formula & symmetry & method & remark & result \\
\hline
Ge2Sb2Se5 & P-3m1 & r2SCAN + spin-orbit coupling & The undoped crystal's own electrons and holes change the coefficient by 10 μV/K or more up to 10²⁰ per cm³ at 300 K, up to 10²⁰ at 600 K and up to 10²⁰ at 900 K, and the second set's often at heavier doping and lower temperature too. Those values, of which some even have their sign reversed, hang on the overlap, and on giving electrons and holes the same relaxation time. r2SCAN can close a real gap. HSE06 gives these bands no gap & intrinsic conductivity per unit relaxation time (σ/τ) at T = 300 K 9.9 ×10¹⁸ per Ω m s; intrinsic conductivity per unit relaxation time (σ/τ) at T = 600 K 15 ×10¹⁸ per Ω m s; intrinsic conductivity per unit relaxation time (σ/τ) at T = 900 K 19 ×10¹⁸ per Ω m s \\
Cu2ZnSnTe2Se2 & C2 & HSE06 + spin-orbit coupling & - & intrinsic conductivity per unit relaxation time (σ/τ) at T = 300 K 5.7e-05 ×10¹⁸ per Ω m s; intrinsic conductivity per unit relaxation time (σ/τ) at T = 600 K 0.024 ×10¹⁸ per Ω m s; intrinsic conductivity per unit relaxation time (σ/τ) at T = 900 K 0.25 ×10¹⁸ per Ω m s \\
kesterite Ag2ZnSnTe4 & - & r2SCAN + spin-orbit coupling & The undoped crystal's own electrons and holes change the coefficient by 10 μV/K or more up to 10¹⁹ per cm³ at 600 K and up to 10¹⁹ at 900 K, and the second set's often at heavier doping and lower temperature too. Those values, of which some even have their sign reversed, hang on the gap, and on giving electrons and holes the same relaxation time. r2SCAN usually makes a gap too narrow. HSE06 gives these bands a gap of 0.69 eV & a-axis electrical conductivity per relaxation time σ/τ of the undoped material at 300 K 0.0032 ×10¹⁸ per Ω m s; a-axis electrical conductivity per relaxation time σ/τ of the undoped material at 600 K 0.14 ×10¹⁸ per Ω m s; a-axis electrical conductivity per relaxation time σ/τ of the undoped material at 900 K 0.73 ×10¹⁸ per Ω m s; undoped electrical conductivity over relaxation time along the c axis at 300 K 0.0039 ×10¹⁸ per Ω m s; undoped electrical conductivity over relaxation time along the c axis at 600 K 0.15 ×10¹⁸ per Ω m s; undoped electrical conductivity over relaxation time along the c axis at 900 K 0.68 ×10¹⁸ per Ω m s \\
Sb2S3 & C2/m & r2SCAN + spin-orbit coupling & The undoped crystal's own electrons and holes change the coefficient by 10 μV/K or more up to 10¹⁸ per cm³ at 900 K, and the second set's often at heavier doping and lower temperature too. Those values hang on the gap, and on giving electrons and holes the same relaxation time. r2SCAN usually makes a gap too narrow. HSE06 gives these bands a gap of 1.55 eV & largest principal value of the undoped σ/τ tensor at 600 K 6.1e-05 ×10¹⁸ per Ω m s; largest principal value of the undoped σ/τ tensor at 900 K 0.0068 ×10¹⁸ per Ω m s \\
yttrium pentaphosphide & P2_1/m & r2SCAN + spin-orbit coupling & The undoped crystal's own electrons and holes change the coefficient by 10 μV/K or more up to 10¹⁹ per cm³ at 600 K and up to 10²⁰ at 900 K, and the second set's often at heavier doping and lower temperature too. Those values, of which some even have their sign reversed, hang on the gap, and on giving electrons and holes the same relaxation time. r2SCAN usually makes a gap too narrow. HSE06 gives these bands a gap of 0.70 eV & smallest principal value of intrinsic σ/τ at 600 K 0.11 ×10¹⁸ per Ω m s; smallest principal value of intrinsic σ/τ at 900 K 0.63 ×10¹⁸ per Ω m s \\
Al5Sb3Te3 & Pmm2 & r2SCAN + spin-orbit coupling & The undoped crystal's own electrons and holes change the coefficient by 10 μV/K or more up to 10¹⁸ per cm³ at 900 K, and the second set's often at heavier doping and lower temperature too. Those values hang on the gap, and on giving electrons and holes the same relaxation time. r2SCAN usually makes a gap too narrow. HSE06 gives these bands a gap of 1.43 eV & intrinsic conductivity per unit relaxation time (σ/τ) at T = 600 K 0.00011 ×10¹⁸ per Ω m s; intrinsic conductivity per unit relaxation time (σ/τ) at T = 900 K 0.0084 ×10¹⁸ per Ω m s \\
YInSeS & P-6m2 & HSE06 + spin-orbit coupling & - & a-axis electrical conductivity per relaxation time σ/τ of the undoped material at 600 K 3.6e-05 ×10¹⁸ per Ω m s; a-axis electrical conductivity per relaxation time σ/τ of the undoped material at 900 K 0.0033 ×10¹⁸ per Ω m s; undoped electrical conductivity over relaxation time along the c axis at 600 K 7.3e-05 ×10¹⁸ per Ω m s; undoped electrical conductivity over relaxation time along the c axis at 900 K 0.0064 ×10¹⁸ per Ω m s \\
sylvanite AgAuTe4 & - & r2SCAN + spin-orbit coupling & The undoped crystal's own electrons and holes change the coefficient by 10 μV/K or more up to 10²⁰ per cm³ at 300 K, up to 10²⁰ at 600 K and up to 10²⁰ at 900 K, and the second set's often at heavier doping and lower temperature too. Those values, of which some even have their sign reversed, hang on the overlap, and on giving electrons and holes the same relaxation time. r2SCAN can close a real gap. HSE06 gives these bands a gap of 0.05 eV & smallest principal value of intrinsic σ/τ at 300 K 3.2 ×10¹⁸ per Ω m s; smallest principal value of intrinsic σ/τ at 600 K 6.0 ×10¹⁸ per Ω m s; smallest principal value of intrinsic σ/τ at 900 K 11 ×10¹⁸ per Ω m s \\